Calculations on hexagonal sodium peroxide (NaO) (P63/mmc) with AM05 yield a unit cell volume of 67.24 Å³ and a number of atoms in the cell of 4.

With HSEsol, we obtain for orthorhombic TiRu3Al2 (Cmmm) a unit cell volume (Z = 2) of 158.7 Å³.

Calculations on rhombohedral chromium(III) selenide (R-3) with r²SCAN yield a unit cell volume (hexagonal axes) of 614.4 Å³, a number of formula units Z of 6 and a volume per atom of 20.48 Å³.

Calculations on YFeRhGe2 (I-4m2) with r²SCAN yield a unit cell volume (Z = 2) of 172.2 Å³ and a volume per atom of 17.22 Å³.

With r²SCAN, we obtain for Ba4In6O13 (Iba2) a unit cell volume (92 atoms) of 1453 Å³.

Calculations on Sn4Si7C (P3m1) with r²SCAN yield a unit cell volume of 278.8 Å³, a number of atoms in the cell of 12 and a volume per atom of 23.23 Å³.

With rSCAN, we obtain for AuPdSb (F-43m) a unit cell volume (Z = 4) of 258.2 Å³.

With GGA-PBEsol, we obtain for orthorhombic Ni2InAl3 (Fmm2) a unit cell volume of 354.7 Å³ and a number of formula units Z of 4.

With PET-OMat-S (machine-learned potential), we obtain for orthorhombic TaNi2Cu (Pmmn) a unit cell volume (8 atoms) of 100.9 Å³ and a volume per atom of 12.61 Å³.

With r²SCAN+U+rVV10, we obtain for monoclinic CsZnMnCl5 (C2/c) a unit cell volume (32 atoms) of 890.2 Å³.

Calculations on rock-salt hafnium nitride with r²SCAN yield a unit cell volume of 92.68 Å³, a number of atoms in the cell of 8 and a volume per atom of 11.58 Å³.

Calculations on triclinic Li7MgCd4AlGe3O16 (P1) with HSEsol yield a unit cell volume of 366.1 Å³ and a number of formula units Z of 1.

Calculations on tetragonal Mo10CuAgAl4 (I-42m) with SevenNet-0 (machine-learned potential) yield a unit cell volume of 494.9 Å³ and a number of formula units Z of 2.

Calculations on In3GaAl4O12 (R3) with GGA-PBEsol yield a unit cell volume (hexagonal axes) of 597.0 Å³ and a number of atoms in the cell of 60.

Calculations on orthorhombic W2Mo (Cmcm) with MACE-MPA-0 (machine-learned potential) yield a unit cell volume of 190.8 Å³ and a number of formula units Z of 4.

With GGA-PBEsol, we obtain for trigonal HfCr2SiC4 (P3m1) a unit cell volume of 90.57 Å³, a number of formula units Z of 1 and a volume per atom of 11.32 Å³.